{"formula": "monoclinic Au-Ag-Cu-Sn compound AuAg4CuSn4", "sg": "Pm", "case": "(001) in-plane biaxial strain of -2%", "xc": "DFT (PBEsol)", "ΔE vs. the undeformed cell [meV atom⁻¹]": 2.479, "mean in-plane stress (negative in compression) [GPa]": -0.932}
{"formula": "monoclinic In1 O9 P3", "sg": "Cc", "case": "evaluated at temperature T = 300 K", "xc": "DFT (r2SCAN)", "median mean free path Λ of thermal energy carriers [nm]": 17, "thermal-conductivity-weighted median phonon group velocity [km/s]": 2.5, "median lifetime of heat-carrying phonons [ps]": 6.2}